First-principles data

With PBEsol+DMFT at 600 K, paramagnetic, we obtain for NiRuCl6 (space group R3) (double counting: following, kelvin: 600) a DMFT long-time local moment along one axis in the paramagnetic state, maximum over sites of 1.80 μ_B and a maximum instantaneous local moment along a single axis (DMFT) of 2.13 μ_B.